Formula, Space group, System, Method, Remark, Result
CdBeS2, "Pna2_1, #33", "F_{S}, Wyckoff site 4a, x = 0.05, y = 0.6, z = 0.66", r2SCAN with HSE06 band edges, further charges may be stable, zero phonon line (hole capture at charge -1) 2.27 eV; relaxation energy (hole capture at charge -1) 0.59 eV; mean phonon energy (hole capture at charge -1) 33 meV; lower bound on the Huang Rhys factor (hole capture at charge -1) 17.8; classical barrier to nonradiative capture (hole capture at charge -1) 1.22 eV; emission peak if radiative (hole capture at charge -1) 1.69 eV
2H-moly disulfide, -, Si_{i}, r2SCAN+rVV10 with HSE06 band edges, -, zero phonon line (hole capture at charge +1) 0.81 eV; relaxation energy (hole capture at charge +1) 0.04 eV; emission peak if radiative (hole capture at charge +1) 0.78 eV; emission width at 300 K (hole capture at charge +1) 0.10 eV
Mg3ZrTi2N6, "C2/m, #12", V_{Ti}, r2SCAN with HSE06 band edges, "further charges may be stable; By its imaginary polar vibration the perfect crystal would distort at 0 K, and these numbers are for the undistorted form", zero phonon line (hole capture at charge +1) 1.14 eV; relaxation energy (hole capture at charge +1) 0.73 eV; mean phonon energy (hole capture at charge +1) 79 meV; lower bound on the Huang Rhys factor (hole capture at charge +1) 9.2; classical barrier to nonradiative capture (hole capture at charge +1) 0.06 eV
Cs3B6H12Se4Br, "P6_3mc, #186", "N_{Se}, Wyckoff position 6c at (0.23, 0.77, 0.6)", r2SCAN with HSE06 band edges, -, zero phonon line (electron capture at charge 0) 3.29 eV; relaxation energy (electron capture at charge 0) 0.65 eV; mean phonon energy (electron capture at charge 0) 83 meV; emission peak if radiative (electron capture at charge 0) 2.64 eV; emission width at 300 K (electron capture at charge 0) 0.57 eV
chalcostibite copper antimony disulphide, -, "F_{S}, Wyckoff position 4c at (0.38, 0.25, 0.6)", r2SCAN+rVV10 with HSE06 band edges, further charges may be stable, zero phonon line (hole capture at charge -1) 1.08 eV; relaxation energy (hole capture at charge -1) 0.30 eV; mean phonon energy (hole capture at charge -1) 13 meV; lower bound on the Huang Rhys factor (hole capture at charge -1) 21.9; classical barrier to nonradiative capture (hole capture at charge -1) 0.52 eV; emission peak if radiative (hole capture at charge -1) 0.79 eV
ZnCN2, I-42d, P on N's site, r2SCAN with HSE06 band edges, further charges may be stable, zero phonon line (electron capture at charge +1) 3.88 eV; relaxation energy (electron capture at charge +1) 0.71 eV; mean phonon energy (electron capture at charge +1) 86 meV; classical barrier to nonradiative capture (electron capture at charge +1) 3.55 eV; emission peak if radiative (electron capture at charge +1) 3.17 eV; emission width at 300 K (electron capture at charge +1) 0.60 eV
Ca2SiB2O7, "P-42_1m, #113", Li_{Ca}, r2SCAN with HSE06 band edges, further charges may be stable, zero phonon line (electron capture at charge 0) 5.71 eV; relaxation energy (electron capture at charge 0) 1.35 eV; mean phonon energy (electron capture at charge 0) 96 meV; lower bound on the Huang Rhys factor (electron capture at charge 0) 14.0; classical barrier to nonradiative capture (electron capture at charge 0) 3.52 eV; emission peak if radiative (electron capture at charge 0) 4.36 eV
magnesium aluminium oxide spinel, -, V_{Al}, HSE06, -, zero phonon line (electron capture at charge -2) 4.57 eV; relaxation energy (electron capture at charge -2) 1.34 eV; mean phonon energy (electron capture at charge -2) 74 meV; lower bound on the Huang Rhys factor (electron capture at charge -2) 18.2; classical barrier to nonradiative capture (electron capture at charge -2) 1.94 eV; emission peak if radiative (electron capture at charge -2) 3.23 eV
Sr5SeS4, "C2/m, #12", V_{Se}, r2SCAN+rVV10 with HSE06 band edges, further charges may be stable, zero phonon line (electron capture at charge +2) 1.81 eV; relaxation energy (electron capture at charge +2) 0.52 eV; mean phonon energy (electron capture at charge +2) 22 meV; lower bound on the Huang Rhys factor (electron capture at charge +2) 23.7; classical barrier to nonradiative capture (electron capture at charge +2) 0.81 eV; emission peak if radiative (electron capture at charge +2) 1.29 eV
wurtzite aluminium arsenide, "P6_3mc, #186", Al_{i}, r2SCAN with HSE06 band edges, further charges may be stable, zero phonon line (electron capture at charge +2) 1.79 eV; relaxation energy (electron capture at charge +2) 0.14 eV; mean phonon energy (electron capture at charge +2) 33 meV; lower bound on the Huang Rhys factor (electron capture at charge +2) 4.3; classical barrier to nonradiative capture (electron capture at charge +2) 4.79 eV; emission peak if radiative (electron capture at charge +2) 1.65 eV
spinel Y2MgS4, Fd-3m, Ni on Mg's site, r2SCAN with HSE06 band edges, -, zero phonon line (electron capture at charge +1) 2.26 eV; relaxation energy (electron capture at charge +1) 0.53 eV; mean phonon energy (electron capture at charge +1) 35 meV; lower bound on the Huang Rhys factor (electron capture at charge +1) 15.2; classical barrier to nonradiative capture (electron capture at charge +1) 1.43 eV; emission peak if radiative (electron capture at charge +1) 1.73 eV
La2ScAlO6, P21/c, Mg on Al's site, r2SCAN with HSE06 band edges, -, zero phonon line (electron capture at charge 0) 5.42 eV; relaxation energy (electron capture at charge 0) 0.79 eV; mean phonon energy (electron capture at charge 0) 57 meV; lower bound on the Huang Rhys factor (electron capture at charge 0) 13.9; classical barrier to nonradiative capture (electron capture at charge 0) 6.84 eV; emission peak if radiative (electron capture at charge 0) 4.63 eV
CaWO4, I41/a, Nb on W's site, r2SCAN with HSE06 band edges, further charges may be stable, zero phonon line (electron capture at charge 0) 4.20 eV; relaxation energy (electron capture at charge 0) 1.25 eV; mean phonon energy (electron capture at charge 0) 55 meV; lower bound on the Huang Rhys factor (electron capture at charge 0) 22.6; classical barrier to nonradiative capture (electron capture at charge 0) 1.75 eV; emission peak if radiative (electron capture at charge 0) 2.96 eV
SiSe2 (silicon(IV) selenide), "I4/mcm, #140", Mn_{Si}, r2SCAN+rVV10 with HSE06 band edges, further charges may be stable, zero phonon line (electron capture at charge 0) 1.41 eV; relaxation energy (electron capture at charge 0) 0.43 eV; mean phonon energy (electron capture at charge 0) 24 meV; lower bound on the Huang Rhys factor (electron capture at charge 0) 17.9; classical barrier to nonradiative capture (electron capture at charge 0) 0.54 eV; emission peak if radiative (electron capture at charge 0) 0.97 eV
MgHgO2, "R-3m, #166", Hg_{i}, r2SCAN with HSE06 band edges, -, zero phonon line (hole capture at charge +1) 1.99 eV; relaxation energy (hole capture at charge +1) 0.59 eV; mean phonon energy (hole capture at charge +1) 44 meV; lower bound on the Huang Rhys factor (hole capture at charge +1) 13.4; classical barrier to nonradiative capture (hole capture at charge +1) 0.83 eV; emission peak if radiative (hole capture at charge +1) 1.40 eV
orthorhombic carnegieite NaAlSiO4, -, "B_{Si}, Wyckoff site 4a, x = 0.22, y = 0.05, z = 0.37", r2SCAN with HSE06 band edges, further charges may be stable, zero phonon line (electron capture at charge 0) 3.45 eV; relaxation energy (electron capture at charge 0) 1.66 eV; mean phonon energy (electron capture at charge 0) 86 meV; lower bound on the Huang Rhys factor (electron capture at charge 0) 19.2; classical barrier to nonradiative capture (electron capture at charge 0) 0.49 eV; emission peak if radiative (electron capture at charge 0) 1.79 eV